DFT results

r2SCAN run on AlB4N5 [Imm2] finished: unit-cell volume (Z = 2) = 134.2 Å³
PET-OMat-S (machine-learned potential) run on Sn [P63/mmc] finished: unit-cell volume (8 atoms) = 294.4 Å³
HSE06 run on PbSnPd4Sc4 [P4/m] finished: unit-cell volume (Z = 1) = 192.4 Å³, volume per atom = 19.24 Å³
r2SCAN run on Nb8Ta3AlMo4 [Pm-3m] finished: unit-cell volume = 275.8 Å³, number of atoms in the cell = 16
r2SCAN run on BaVN2 [Cmce] finished: unit-cell volume (Z = 8) = 529.0 Å³, volume per atom = 16.53 Å³
r2SCAN run on Cu2AgAsTe4 [I-42m] finished: unit-cell volume = 448.3 Å³, number of atoms in the cell = 16, volume per atom = 28.02 Å³
PBEsol run on Tc4TaZr3C4 [Pma2] finished: unit-cell volume (Z = 2) = 310.6 Å³
r2SCAN run on TiCo3Ni5 [Imm2] (remark: doubtful) finished: unit-cell volume = 199.1 Å³, number of atoms in the cell = 18
PET-OMat-S (machine-learned potential) run on YScGaN3 [Cm] finished: unit-cell volume = 295.5 Å³, number of formula units Z = 4
r²SCAN+U run on Ca2CuNi2V3O12 [Iba2] finished: unit-cell volume = 1885 Å³, number of atoms in the cell = 160
ωB97X run on OsBa2N2 [I4/mmm] finished: unit-cell volume (10 atoms) = 236.6 Å³
PBEsol run on InGaSe2 [Pmn21] finished: unit-cell volume = 190.6 Å³, number of formula units Z = 2
r2SCAN run on BaIr2P2 [I4/mmm] finished: unit-cell volume (10 atoms) = 201.0 Å³
r2SCAN run on Mn2Dy2O7 [Fd-3m] finished: unit-cell volume = 968.0 Å³, number of atoms in the cell = 88
PET-OMAD-S (machine-learned potential) run on CsCl-type SnSb [Pm-3m] finished: unit-cell volume = 52.07 Å³, number of atoms in the cell = 2
r2SCAN run on Fe3Rh [Fm-3m] finished: unit-cell volume = 201.4 Å³, number of formula units Z = 4, volume per atom = 12.59 Å³